First-principles data

With r2SCAN, we obtain for orthorhombic MnFe$_2$Co$_3$ (#65) a unit cell volume (Z = 2) of 138.0 Å³.
With MACE-MPA-0+D3(BJ) (machine-learned potential), we obtain for orthorhombic Ca$_3$LuNP$_2$ (#71) a unit cell volume of 293.5 Å³ and a number of atoms in the cell of 14.
Calculations on tetragonal SrCrNiP$_2$ (#119) with r2SCAN yield a unit cell volume (10 atoms) of 172.3 Å³.
With PBE+D3(BJ), we obtain for monoclinic Al$_2$S$_3$ (aluminium sulphide) (#9) a unit cell volume (Z = 4) of 414.4 Å³.
Calculations on B5NP4 (Cm) with GFN1-xTB (tight binding) yield a unit cell volume of 212.4 Å³ and a number of formula units Z of 2.
Calculations on Sr2LaScO5 (P21212) with r2SCAN yield a unit cell volume (36 atoms) of 557.6 Å³.
With r2SCAN, we obtain for diamond-cubic Ge (Fd-3m) a unit cell volume of 182.6 Å³ and a number of atoms in the cell of 8.
Calculations on tetragonal SrZn$_2$As$_2$ (#129) with PBEsol yield a unit cell volume (Z = 2) of 207.1 Å³ and a volume per atom of 20.71 Å³.
Calculations on orthorhombic Ti$_2$Cu$_7$ (#69) with PBEsol yield a unit cell volume of 449.0 Å³ and a number of formula units Z of 4.
With PBEsol, we obtain for orthorhombic CaMg$_2$S$_3$ (#71) a unit cell volume of 229.0 Å³ and a number of atoms in the cell of 12.
Calculations on hexagonal ScAlCO (#186) with SCAN yield a unit cell volume of 92.64 Å³ and a number of atoms in the cell of 8.
Calculations on Pd3Nb2S8 (Pbam) with PBE yield a unit cell volume of 560.1 Å³, a number of formula units Z of 2 and a volume per atom of 21.54 Å³.
Calculations on trigonal SrBeAsH (#156) with PBEsol yield a unit cell volume of 63.01 Å³, a number of formula units Z of 1 and a volume per atom of 15.75 Å³.
Calculations on skutterudite LaFe$_4$As$_{12}$ with MACE-MPA-0 (machine-learned potential) yield a unit cell volume of 578.2 Å³ and a number of formula units Z of 2.
With SevenNet-0 (machine-learned potential), we obtain for In2SiF6 (Fm-3m) a unit cell volume (Z = 4) of 641.5 Å³.
Calculations on ClF3 (Imm2) with r²SCAN+rVV10 yield a unit cell volume (8 atoms) of 126.5 Å³.